SnSi<sub>2</sub>O<sub>6</sub> in C2/c by DFT-PBE => unit cell volume 454.8 Å³, number of atoms in the cell 36
Ag<sub>2</sub>SrSe<sub>2</sub> in R-3m by DFT-PBEsol => unit cell volume (hexagonal axes) 344.5 Å³, number of atoms in the cell 15
Mg<sub>2</sub>Na<sub>2</sub>CS in P4mm by PET-MAD-S 1.6 (machine-learned potential) => unit cell volume (Z = 1) 109.4 Å³
AlNbO4 in F-43m by DFT-r2SCAN => unit cell volume (Z = 4) 566.3 Å³
SiO<sub>2</sub> in I-43m by DFT-PBE => unit cell volume (Z = 12) 698.4 Å³
TaSbCl in P3m1 by PBE+D3(BJ) => unit cell volume 64.39 Å³, number of atoms in the cell 3, volume per atom 21.46 Å³
Ni<sub>2</sub>RhNb in P4/mmm by DFT-r2SCAN => unit cell volume (Z = 1) 51.63 Å³
Cs2TlErBr6 in P21/c by r2SCAN+rVV10 => unit cell volume 778.4 Å³, number of atoms in the cell 20, volume per atom 38.92 Å³